r2SCAN run on BaCaAuZn (Amm2) finished: Vzz at the Ba nucleus = 3.83 ×10²¹ V/m², quadrupole asymmetry parameter for barium = 0.88, magnitude of the Ba quadrupole coupling constant = 21.9 MHz, max. NQR freq. (Ba) = 12.3 MHz, Vzz at the Ca nucleus = 1.96 ×10²¹ V/m², quadrupole asymmetry parameter for calcium = 0.60
r2SCAN run on Ca3Ni4Si4 (I-43m) finished: Vzz at the Ca nucleus = -6.03 ×10²¹ V/m², quadrupole asymmetry parameter for calcium = 0.00, magnitude of the Ca quadrupole coupling constant = 5.95 MHz, max. NQR freq. (Ca) = 1.28 MHz, Vzz at the Ni nucleus = -0.14 ×10²¹ V/m², quadrupole asymmetry parameter for nickel = 0.00
r2SCAN run on RhPaTiO6 (P42nm) finished: Vzz at the Rh nucleus = -3.11 ×10²¹ V/m², quadrupole asymmetry parameter for rhodium = 0.35, Vzz at the Pa nucleus = 44.3 ×10²¹ V/m², quadrupole asymmetry parameter for protactinium = 0.38, Vzz at the Ti nucleus = -1.90 ×10²¹ V/m², quadrupole asymmetry parameter for titanium = 0.91
r2SCAN run on Y3Rh2Cu (P-3m1) finished: Vzz at the Cu nucleus = -0.04 ×10²¹ V/m²
r2SCAN run on Y3CuGeSe7 (P63) finished: Vzz at the Y nucleus = -5.06 ×10²¹ V/m², quadrupole asymmetry parameter for yttrium = 0.62, Vzz at the Cu nucleus = 7.95 ×10²¹ V/m², quadrupole asymmetry parameter for copper = 0.00, magnitude of the Cu quadrupole coupling constant = 42.3 MHz, max. NQR freq. (Cu) = 21.2 MHz
r²SCAN+rVV10 run on Cs2HfBrCl5 (I4mm) finished: Vzz at the Cs nucleus = -1.36 ×10²¹ V/m², quadrupole asymmetry parameter for cesium = 0.05, magnitude of the Cs quadrupole coupling constant = 0.113 MHz, max. NQR freq. (Cs) = 0.024 MHz, Vzz at the Hf nucleus = 4.31 ×10²¹ V/m², quadrupole asymmetry parameter for hafnium = 0.00
r2SCAN run on Ca2CuZn4Ga3 (P-4m2) finished: Vzz at the Ca nucleus = 0.98 ×10²¹ V/m², quadrupole asymmetry parameter for calcium = 0.47, magnitude of the Ca quadrupole coupling constant = 0.971 MHz, max. NQR freq. (Ca) = 0.203 MHz, Vzz at the Cu nucleus = 0.64 ×10²¹ V/m², quadrupole asymmetry parameter for copper = 0.00
r²SCAN+U run on Na2Li2NiF6 (P-31m) finished: Vzz at the Na nucleus = -0.98 ×10²¹ V/m², quadrupole asymmetry parameter for sodium = 0.00, magnitude of the Na quadrupole coupling constant = 2.46 MHz, max. NQR freq. (Na) = 1.23 MHz, Vzz at the Li nucleus = 0.086 ×10²¹ V/m², quadrupole asymmetry parameter for lithium = 0.00
r2SCAN run on Y2RhIn8 (P4/mmm) finished: Vzz at the Y nucleus = -0.31 ×10²¹ V/m², quadrupole asymmetry parameter for yttrium = 0.00
r2SCAN run on La5PdIn2 (Pbam) finished: Vzz at the Pd nucleus = 11.9 ×10²¹ V/m², quadrupole asymmetry parameter for palladium = 0.50, magnitude of the Pd quadrupole coupling constant = 190 MHz, max. NQR freq. (Pd) = 54.5 MHz, Vzz at the In nucleus = 6.95 ×10²¹ V/m², quadrupole asymmetry parameter for indium = 0.22
r²SCAN+rVV10 run on AuRhTe4 (C2/m) finished: Vzz at the Rh nucleus = 2.07 ×10²¹ V/m², quadrupole asymmetry parameter for rhodium = 0.06
r²SCAN+rVV10 run on Cs2NaGeSb2 (Ibam) finished: Vzz at the Cs nucleus = -3.32 ×10²¹ V/m², quadrupole asymmetry parameter for cesium = 0.47, magnitude of the Cs quadrupole coupling constant = 0.276 MHz, max. NQR freq. (Cs) = 0.058 MHz, Vzz at the Na nucleus = 0.85 ×10²¹ V/m², quadrupole asymmetry parameter for sodium = 0.07